DFT results

r²SCAN with HSE06 band edges run on silver aluminium oxide [Pna2₁], C_O center, 4a position with (x, y, z) = (0.12, 0.17, 0.44) finished: transition level ε(0/-) measured from the VBM = 2.18 eV, transition level ε(0/-) measured down from the CBM = 0.21 eV
PBE0 run on alpha-quartz SiO2 [P3221], As on Si's site next to Mg on Si's site (remark: the host may rearrange around As_Si–Mg_Si(+2); the host may rearrange around As_Si–Mg_Si(+1)) finished: transition level ε(2+/+) measured from the VBM = 1.00 eV
r²SCAN with HSE06 band edges run on HgAg₂GeS₄ [Pc], Al_Ge center finished: transition level ε(0/-) measured from the VBM = 0.06 eV, transition level ε(0/-) measured down from the CBM = 1.48 eV
HSE06 hybrid DFT run on Hf₂CuLaN₄ [Cmcm], Al_Hf center finished: transition level ε(0/-) measured from the VBM = 0.00 eV, transition level ε(0/-) measured down from the CBM = 1.01 eV
DD-RSH-CAM run on Sr3Ga2O6 [I4/mmm], interstitial H finished: transition level ε(+/-) measured from the VBM = 3.16 eV, transition level ε(+/-) measured down from the CBM = 1.17 eV
HSE06 hybrid DFT run on Pt₄ZrHf₂Sb₄ [I-42m], Va_Hf center (remark: further charges may be stable) finished: transition level ε(2-/3-) measured from the VBM = 0.66 eV, transition level ε(2-/3-) measured down from the CBM = 0.81 eV, transition level ε(3-/4-) measured from the VBM = 0.81 eV, transition level ε(3-/4-) measured down from the CBM = 0.65 eV
r²SCAN with HSE06 band edges run on digallium trisulfide [Imm2], Hᵢ center finished: transition level ε(+/-) measured from the VBM = 1.86 eV, transition level ε(+/-) measured down from the CBM = 0.72 eV
r2SCAN meta-GGA run on melt-quenched amorphous Si₀.₄N₀.₄O₀.₂, Naᵢ center, mean across sites (remark: the same calculation in HSE06 failed its lab check in oxides; a learned potential made the glass) finished: transition level ε(+/0) measured from the VBM = 2.82 eV
DD-RSH-CAM run on monoclinic HfO2 [P21/c], Na on Hf's site (remark: further charges may be stable) finished: transition level ε(+/0) measured from the VBM = 1.36 eV, transition level ε(+/0) measured down from the CBM = 5.51 eV, transition level ε(0/-) measured from the VBM = 2.25 eV, transition level ε(0/-) measured down from the CBM = 4.61 eV, transition level ε(-/3-) measured from the VBM = 2.30 eV, transition level ε(-/3-) measured down from the CBM = 4.56 eV
r²SCAN with HSE06 band edges run on CaY2ZrO6 [R3], Zr vacancy finished: transition level ε(4+/3+) measured from the VBM = 0.41 eV, transition level ε(4+/3+) measured down from the CBM = 5.82 eV, transition level ε(3+/2+) measured from the VBM = 1.19 eV, transition level ε(3+/2+) measured down from the CBM = 5.04 eV, transition level ε(0/-) measured from the VBM = 1.56 eV, transition level ε(0/-) measured down from the CBM = 4.67 eV
PBE0 run on monoclinic zirconium(IV) oxide [P2₁/c], (C_O–Ti_Zr) defect complex finished: transition level ε(4+/2+) measured from the VBM = 2.92 eV, transition level ε(2+/2-) measured from the VBM = 3.59 eV
HSE06 hybrid DFT run on stannite-type GaZn₂CuSe₄, Mg_Cu center finished: transition level ε(+/0) measured from the VBM = 1.78 eV, transition level ε(+/0) measured down from the CBM = 0.02 eV
HSE06 hybrid DFT run on TaSr₂N₃ [C2/c], Va_N center, 8f site at (0.17, 0.34, 0.37) (remark: further charges may be stable) finished: transition level ε(2+/+) measured from the VBM = 0.94 eV, transition level ε(2+/+) measured down from the CBM = 2.57 eV, transition level ε(+/0) measured from the VBM = 2.66 eV, transition level ε(+/0) measured down from the CBM = 0.85 eV, transition level ε(0/-) measured from the VBM = 3.16 eV, transition level ε(0/-) measured down from the CBM = 0.35 eV
HSE06 hybrid DFT run on DyRbO₂ [R-3m], Va_O center (remark: further charges may be stable; 4f levels left out) finished: transition level ε(2+/+) measured from the VBM = 2.72 eV, transition level ε(2+/+) measured down from the CBM = 2.36 eV, transition level ε(+/0) measured from the VBM = 4.17 eV, transition level ε(+/0) measured down from the CBM = 0.91 eV
HSE06 hybrid DFT run on 4H-carborundum [P6₃mc], (Cl_C–Va_Si) defect complex finished: transition level ε(2+/+) measured from the VBM = 0.83 eV, transition level ε(2+/+) measured down from the CBM = 2.31 eV, transition level ε(+/0) measured from the VBM = 1.51 eV, transition level ε(+/0) measured down from the CBM = 1.63 eV, transition level ε(0/-) measured from the VBM = 1.91 eV, transition level ε(0/-) measured down from the CBM = 1.23 eV
r²SCAN with HSE06 band edges run on HfCa₆O₈ [Fm-3m], Va_Ca center finished: transition level ε(-/2-) measured from the VBM = 1.63 eV, transition level ε(-/2-) measured down from the CBM = 4.22 eV
HSE06 hybrid DFT run on luzonite-type Ga₃InP₄ [P-43m], P_In center (remark: further charges may be stable) finished: transition level ε(2+/0) measured from the VBM = 1.25 eV, transition level ε(2+/0) measured down from the CBM = 0.79 eV, transition level ε(0/-) measured from the VBM = 2.04 eV, transition level ε(0/-) measured down from the CBM = 0.00 eV
HSE06 hybrid DFT run on chalcopyrite CGSe, Cu_Ga center (remark: further charges may be stable) finished: transition level ε(-/2-) measured from the VBM = 0.80 eV, transition level ε(-/2-) measured down from the CBM = 0.62 eV
HSE06 hybrid DFT run on tetragonal lead(II) titanate [P4mm], Ti_Pb center (remark: further charges may be stable) finished: transition level ε(2+/+) measured from the VBM = 1.52 eV, transition level ε(2+/+) measured down from the CBM = 1.60 eV
HSE06 hybrid DFT run on aluminium nitride, (Zn_Al–Zr_Al) defect complex finished: transition level ε(+/0) measured from the VBM = 0.42 eV, transition level ε(+/0) measured down from the CBM = 5.18 eV, transition level ε(0/-) measured from the VBM = 5.04 eV, transition level ε(0/-) measured down from the CBM = 0.56 eV
r²SCAN+rVV10 with HSE06 band edges run on ZnSnSb2 [I-42d], C on Sb's site finished: transition level ε(0/-) measured from the VBM = 0.02 eV, transition level ε(0/-) measured down from the CBM = 0.56 eV
HSE06 hybrid DFT run on gallium mononitride, (As_N–As_N) defect complex finished: transition level ε(2+/+) measured from the VBM = 1.13 eV, transition level ε(2+/+) measured down from the CBM = 2.06 eV, transition level ε(+/0) measured from the VBM = 1.25 eV, transition level ε(+/0) measured down from the CBM = 1.95 eV
HSE06 hybrid DFT run on Zr₂ON₂ [P1], C_N center, 1a position with (x, y, z) = (0.98, 1.0, 0.74) finished: transition level ε(3+/2+) measured from the VBM = 1.13 eV, transition level ε(3+/2+) measured down from the CBM = 1.52 eV
HSE06 hybrid DFT run on Sc₂CF₂ [P-3m1], Mg_Sc center finished: transition level ε(0/-) measured from the VBM = 0.46 eV, transition level ε(0/-) measured down from the CBM = 1.39 eV